Calculated properties

With r²SCAN+rVV10, we obtain for Ba2GeBr6 (space group P21/c) an electron density of states mass of 1.2 m_e, an effective density of conduction states at 300 K of 3.3e+19 per cm³, a distance to the next conduction band of 0.08 eV, a hole mass of 1.8 m_e, a hole density of states mass of 1.7 m_e and an effective density of valence states at 300 K of 5.5e+19 per cm³. With r²SCAN+U, we obtain for NaGaUCl6 (space group P-31c) a volume of 30.3 Å³/atom. With HSE06+SOC, we obtain for α-BaZn2As2 (space group Pnma) a undoped conductivity over relaxation time (a, 600 K) of 0.0030 ×10¹⁸ per Ω m s, a undoped conductivity over relaxation time (a, 900 K) of 0.051 ×10¹⁸ per Ω m s, a undoped conductivity over relaxation time (b, 600 K) of 0.0045 ×10¹⁸ per Ω m s and a undoped conductivity over relaxation time (b, 900 K) of 0.094 ×10¹⁸ per Ω m s. Calculations on a neutral Cd vacancy defect (site 2 of 5) in Cd5Zn2S6Se (space group R3m) (42-atom cell) with DFT-LDA (remark: doubtful: the moment doesn't fit the electron count, so bands are partly filled on this k-mesh) yield a net spin moment of the cell of 0.657 μB and a largest spin moment on one atom of 0.147 μB.